monoclinic In3GaAl2P6 (Pm), neutral point defect P_{Al} (site 1 of 2), 24 atoms/cell by DFT-r2SCAN -> mean radial shift ⟨Δr⟩ of the defect's first neighbours (negative if inward) 0.017 Å, maximum change in position of a host atom 0.141 Å
tetragonal CaPdPtGe2 (I-4m2), neutral point defect V_{Ge}, 25 atoms/cell by DFT-PBEsol -> mean radial shift ⟨Δr⟩ of the defect's first neighbours (negative if inward) -0.440 Å, maximum change in position of a host atom 0.988 Å
triclinic SrPt5Sb (P-1), neutral point defect Sb_{Pt} (site 2 of 5), 42 atoms/cell by DFT-r2SCAN -> mean radial shift ⟨Δr⟩ of the defect's first neighbours (negative if inward) 0.079 Å, maximum change in position of a host atom 0.230 Å
Ca2PtAu (Fm-3m), neutral Au-on-Pt antisite, 32-atom cell by DFT-r2SCAN -> mean radial shift ⟨Δr⟩ of the defect's first neighbours (negative if inward) 0.049 Å, maximum change in position of a host atom 0.049 Å
CdHg3Te4 (P-4m2), neutral Te vacancy (next to 2 Cd and 2 Hg), 32-atom cell by DFT-r2SCAN -> mean radial shift ⟨Δr⟩ of the defect's first neighbours (negative if inward) -0.190 Å, maximum change in position of a host atom 0.950 Å
rhombohedral Li4CdP2 (R-3m), neutral point defect Li_{Cd}, 28 atoms/cell by DFT-PBEsol -> mean radial shift ⟨Δr⟩ of the defect's first neighbours (negative if inward) -0.034 Å, maximum change in position of a host atom 0.095 Å
CaB2N4H16 (C2/m), neutral B-on-N antisite, 69-atom cell by rVV10 -> mean radial shift ⟨Δr⟩ of the defect's first neighbours (negative if inward) -0.023 Å, maximum change in position of a host atom 1.466 Å
trigonal Ga2AlPAs2 (P3m1), neutral point defect V_{As} (site 3 of 4), 48 atoms/cell by DFT-r2SCAN -> mean radial shift ⟨Δr⟩ of the defect's first neighbours (negative if inward) -0.201 Å, maximum change in position of a host atom 0.317 Å
CaAlB3O7 (Cmme), neutral Ca vacancy, 48-atom cell by DFT-r2SCAN -> mean radial shift ⟨Δr⟩ of the defect's first neighbours (negative if inward) 0.101 Å, maximum change in position of a host atom 0.198 Å
tetragonal La2Ag4InGa3 (P-4m2), neutral point defect V_{Ga} (4-fold site), 30 atoms/cell by DFT-r2SCAN -> mean radial shift ⟨Δr⟩ of the defect's first neighbours (negative if inward) 0.017 Å, maximum change in position of a host atom 0.106 Å
Ca2La4As3N2 (I4/mmm), neutral As-on-N antisite, 33-atom cell by DFT-r2SCAN -> mean radial shift ⟨Δr⟩ of the defect's first neighbours (negative if inward) 0.251 Å, maximum change in position of a host atom 0.646 Å